Simulation summary

PBE predicts that hexagonal MnO3Sr in P6_3/mmc (remark: not the ground state) has a unit cell volume (Z = 4) of 241.1 Å³ and a volume per atom of 12.05 Å³.